Ti3P-type La3Ge (space group P42/n, No. 86); r2SCAN; EFG tensor eigenvalue Vzz for Ge -2.38 ×10²¹ V/m²; η of the EFG at Ge 0.34; Ge quadrupolar coupling magnitude 11.3 MHz; highest ν_NQR(Ge) 1.86 MHz
WNi6Pt2 (space group P-1); r2SCAN; W 5d contribution to N(EF) in states per eV per W atom 0.67; Ni 3d contribution to N(EF) in states per eV per Ni atom 1.15; Pt 5d contribution to N(EF) in states per eV per Pt atom 0.57